DFT results

When HgCd2S2Se (space group P3m1, trigonal) is calculated with Stillinger-Weber (force field), the unit cell volume is 155.1 Å³ and the number of formula units Z is 1.
When Ag5Pd4 (space group C2/m, monoclinic) is calculated with PET-MAD-S 1.6 (machine-learned potential), the unit cell volume (Z = 2) is 291.8 Å³.